Simulation summary

Calculations on tetragonal Ge2Ni2Sm [I4/mmm, No. 139] with r²SCAN yield a perceptual lightness L* of 68, an a* of 0.00, a b* value of -3 and a C* of 3.
Calculations on gamma′-tetracobalt nitride with r²SCAN yield a perceptual lightness L* of 76, an a* of 6, a b* value of 10 and a C* of 11.
Calculations on tetragonal CrIr2V [P4/mmm, No. 123] with r²SCAN yield a perceptual lightness L* of 83, an a* of -1, a b* value of 0.00 and a C* of 1.
With r²SCAN, we obtain for orthorhombic La2Pd5Zn3 [Ibam, No. 72] a perceptual lightness L* of 76, an a* of 2, a b* value of 2 and a C* of 3.
With r²SCAN, we obtain for tetragonal AgPd8 [I4/mmm, No. 139] a perceptual lightness L* of 86, an a* of 0.00, a b* value of 4 and a C* of 4.
Calculations on tetragonal ScTl [P4/mmm, No. 123] with r²SCAN yield a perceptual lightness L* of 78, an a* of -1, a b* value of 1 and a C* of 2.
Calculations on orthorhombic NSbTi3 [Cmcm, No. 63] with r²SCAN yield a perceptual lightness L* of 75, an a* of 0.00, a b* value of 4 and a C* of 4.
With r²SCAN, we obtain for monoclinic Ca2InNi2 [C2/c, No. 15] a perceptual lightness L* of 81, an a* of -1, a b* value of 6 and a C* of 6.
With r²SCAN, we obtain for cubic Cr2NiS4 [Fd-3m, No. 227] a perceptual lightness L* of 63, an a* of -3, a b* value of -1 and a C* of 3.
Calculations on ScZrCS [P-6m2] with r²SCAN yield a perceptual lightness L* of 71, an a* of -3, a b* value of -4 and a C* of 5.
Calculations on tetragonal CuGe2IrLa [I-4m2, No. 119] with r²SCAN yield a perceptual lightness L* of 71, an a* of 2, a b* value of 0.00 and a C* of 3.
With r2SCAN+rVV10, we obtain for hexagonal BaIn2Sb2 [P6_3/mmc, No. 194] a perceptual lightness L* of 74, an a* of 0.00, a b* value of -6 and a C* of 6.
With r²SCAN, we obtain for orthorhombic Al4Ga4Y3 [Immm, No. 71] a perceptual lightness L* of 81, an a* of -1, a b* value of -3 and a C* of 3.
With r²SCAN, we obtain for tetragonal CaGaGePt2 [P4/nmm, No. 129] a perceptual lightness L* of 83, an a* of -1, a b* value of 16 and a C* of 16.
With r2SCAN+rVV10, we obtain for tetragonal AgBaSe4Te2 [I-42m, No. 121] a perceptual lightness L* of 66, an a* of 1, a b* value of 4 and a C* of 4.
Calculations on SrRhGa4 [Pmma] with r²SCAN yield a perceptual lightness L* of 81, an a* of 0.00, a b* value of 0.00 and a C* of 1.